Simulation summary

YTiN$_{2}$ (P4/mmm) was studied in DFT-PBE, where its atomic volume equals 12.2 Å3/atom.
Within HSE06@PBE, an atomically thin sheet of MoTe$_{2}$ (remark: doubtful: the step to a band edge, which was taken from another method's bands, may not hold here) is found to have a computed band gap E$_{g}$ of 1.65 eV.
Within r²SCAN+rVV10, rhombohedral NaPdBr₃ (sodium palladium bromide) (R3̄) is found to have a ΔH$_{f}$ of -0.87 eV per atom.
Within DD-r²SCANH with spin-orbit coupling, brannerite-type ZnV$_{2}$O$_{6}$ is found to have an E$_{g}$^dir − E$_{g}$ (DD-r2SCANH) of 0.05 eV.
Within DFT (r2SCAN), La$_{3}$OsIn (Pm-3m) is found to have a ρ of 7.05 g/cc, an E$_{coh}$ of 4.76 eV per atom and a total density of states (TDOS) at E$_{F}$ of 0.95 per eV per atom.
Hf$_{3}$P (I-4) was studied in DFT (r2SCAN), where its ρ equals 12.40 g/cc, its signed distance to the hull of all other phases (positive above) equals 13 meV per atom, its E$_{coh}$ equals 6.47 eV per atom and its total density of states (TDOS) at E$_{F}$ equals 0.47 per eV per atom.
Tl2ThCl6 (Fd-3m) was studied in DFT-PBE, where its ρ equals 1.69 g/cc, its signed distance to the hull of all other phases (positive above) equals 8 meV per atom and its E$_{coh}$ equals 3.79 eV per atom.
Within DFT-PBEsol, WNiP$_{2}$ (P6$_{3}$/mmc) is found to have an e-ph-limited resistivity at 300 K, minimised over current direction of 20.06 micro-ohm cm, a ρ$_{max}$/ρ$_{min}$ over crystal directions of 1.09, an electron-phonon resistivity at 77 K in the Ziman approximation of 3.16 micro-ohm cm, a phonon-limited (1/ρ)(dρ/dT) at T = 300 K of 0.38 % per K, a Drude transport lifetime τ$_{tr}$ at T = 300 K of 17.0 fs and an unscreened plasma energy ħω_p calculated with the PBEsol functional of 3.67 eV.
In$_{2}$O$_{2}$IBr (Pmm2) was studied in r²SCAN+rVV10, where its ΔH$_{f}$ equals -1.40 eV per atom.
Within hybrid DFT (HSE06), ZnGeClF$_{3}$ (Pmn2$_{1}$) is found to have a computed band gap E$_{g}$ of 5.87 eV.
NbZrN$_{2}$ (P-6m2) was studied in DFT (r2SCAN) (remark: doubtful), where its Fermi velocity averaged over the Fermi surface equals 4.252 10⁵ m/s.
Within DFT (LDA), Na$_{2}$CdZnF$_{6}$ (R3) is found to have a magnetic moment of 0.00 μ_B/atom.